Calculated properties

- orthorhombic In$_4$AuPtY$_2$ (Amm2, #38): DFT (r2SCAN) absorptive part of the interband relative permittivity at 0.5 eV 24, absorptive part of the interband relative permittivity at 0.75 eV 18, absorptive part of the interband relative permittivity at 1 eV 30, absorptive part of the interband relative permittivity at 1.25 eV 31, absorptive part of the interband relative permittivity at 1.5 eV 30, absorptive part of the interband relative permittivity at 2 eV 26
- Ca8Pt2Au3 (Cmmm): DFT (r2SCAN) absorptive part of the interband relative permittivity at 0.5 eV 68, absorptive part of the interband relative permittivity at 0.75 eV 52, absorptive part of the interband relative permittivity at 1 eV 29, absorptive part of the interband relative permittivity at 1.25 eV 29, absorptive part of the interband relative permittivity at 1.5 eV 22, absorptive part of the interband relative permittivity at 2 eV 9.0